First-principles data

| formula | space group | method | volume of the unit cell (Z = 1) [Å³] | volume per atom [Å³] |
|---|---|---|---|---|
| triclinic In3GaAl8Sb12 | P1 | HSEsol | 716.2 | 29.84 |